Calculated properties

We ran SevenNet-0 (machine-learned potential) on orthorhombic Sr$_2$ZnCdC$_4$N$_8$ (Amm2) and found that its highest zone-centre vibration of the computed cell is 2246 cm⁻¹.
When MnZn2CoSe4 (P-42m) (+0.75% uniaxial strain along [001]) is calculated with r2SCAN, the largest spin moment on one atom is 4.292 μB, the energy relative to the unstrained cell is 0.191 meV/atom and the uniaxial stress, positive in tension is 0.368 GPa.
When tetragonal calcium yttrium telluride Ca$_4$YTe$_5$ (I4/mmm) is calculated with r2SCAN+rVV10, the bulk modulus is 47 GPa.
We ran r2SCAN on cubic intermetallic TaFeRuGa (F$\bar{4}$3m) and found that its formation energy is -0.36 eV per atom.
When Rb2Co3AcF12 (R-3) is calculated with r2SCAN+U, the states at Fermi level with spin-orbit coupling is 0.29 per eV per atom.
We ran r2SCAN+rVV10 on 64.9Ta$_2$O$_5$–15.3Ga$_2$O$_3$–19.8HfO$_2$ glass (mol%) (remark: a learned potential made the glass) and found that its Cahill-Pohl minimum thermal conductivity at 300 K is 0.77 W/(m K), its Cahill-Pohl minimum thermal conductivity at high temperature is 0.83 W/(m K), its longitudinal speed of sound is 4.05 km/s and its transverse speed of sound is 2.22 km/s.
We ran HSE06 + spin-orbit coupling on AlGaN (Al content 31.25%)/In$_{0.1875}$Al$_{0.6875}$Ga$_{0.125}$N (substrate: ZnO(0001)) (remark: this method failed a lab check: barrier for holes) and found that its hole barrier from the first layer into the second is 0.164 eV.
We ran r2SCAN+U on rhombohedral nickel manganese fluoride NiMnF$_6$ (R$\bar{3}$) and found that its bulk over shear modulus is 1.01, its longitudinal sound speed is 4.75 km/s, its transverse sound speed is 3.10 km/s, its mean sound speed is 3.40 km/s, its Debye temperature is 449 K and its minimum lattice thermal conductivity is 1.2 W/(m K).